DFT results

[PET-OMat-S (machine-learned potential)] Co2Ni3Pt5Cu6 (P1): unit cell volume (Z = 1) = 205.5 Å³
[HSE06+D3(BJ)] C14H10Ga2Cl4O4 (P-1): volume of the unit cell (34 atoms) = 450.5 Å³
[GFN1-xTB (tight binding)] In3P2As (P3m1): conventional cell volume = 162.2 Å³, number of formula units Z = 1, volume per atom = 27.03 Å³
[r2SCAN meta-GGA] Cs4Ag2F13 (Cmmm): cell volume V = 739.5 Å³, number of atoms in the cell = 38
[DFT (PBE)] HfRuN2 (P4/mmm): volume of the unit cell = 43.59 Å³, number of atoms in the cell = 4, volume per atom = 10.90 Å³
[r2SCAN meta-GGA] Co3Pd5 (P4/mmm): volume of the conventional unit cell = 216.8 Å³, number of formula units Z = 2
[DFT (PBEsol)] RuPtAgAl3 (Amm2): volume of the unit cell (Z = 2) = 175.9 Å³
[r²SCAN+U] LaPrGd2Cu2TiO10 (P21): volume of the unit cell = 427.0 Å³, number of formula units Z = 2
[HSE06 hybrid DFT] Rb2ZrBrCl5 (I4mm): volume of the conventional unit cell (18 atoms) = 574.2 Å³
[DFT (PBEsol)] HfTaB4 (P6/mmm): conventional cell volume (6 atoms) = 56.16 Å³
[SevenNet-l3i5 (machine-learned potential)] PbGa2S2Se2 (Cccm): unit cell volume = 725.4 Å³, number of formula units Z = 4
[revPBE] MnAuSb (F-43m) (remark: not the ground state): volume of the conventional unit cell = 276.4 Å³, number of formula units Z = 4, volume per atom = 23.03 Å³
[r²SCAN+U] Co3V(PO4)4 (Pm): unit cell volume = 269.5 Å³, number of formula units Z = 1, volume per atom = 11.23 Å³
[HSE06 hybrid DFT] Nd2WO6 (P212121): cell volume (36 atoms) = 529.6 Å³
[HSE06 hybrid DFT] Sr2Ag2SeTeF2 (Cm): cell volume (Z = 6) = 1040 Å³
[r2SCAN meta-GGA] LiMgRhSn (F-43m): cell volume (16 atoms) = 258.7 Å³
[PBE+D3(BJ)] GaAlP2 (P3m1): cell volume = 80.90 Å³, number of formula units Z = 1
[r2SCAN meta-GGA] Sc5Si3N (P63/mcm): unit cell volume (18 atoms) = 309.8 Å³
[r²SCAN+rVV10] Cs2RuCl4F2 (I4/mmm): cell volume = 488.2 Å³, number of formula units Z = 2
[DFT (PBEsol)] ZnO: volume of the unit cell (4 atoms) = 47.43 Å³
[r2SCAN meta-GGA] Ca2AgSn (Fm-3m): cell volume = 424.1 Å³, number of formula units Z = 4
[SevenNet-l3i5+D3(BJ) (machine-learned potential)] CdAs (Pbca): unit cell volume (16 atoms) = 378.6 Å³
[r²SCAN+rVV10] LaSI (R-3m): volume of the conventional unit cell (hexagonal axes, 18 atoms) = 633.7 Å³
[DFT-LDA] PbMg3SSe3 (Pmm2): unit cell volume (Z = 1) = 218.0 Å³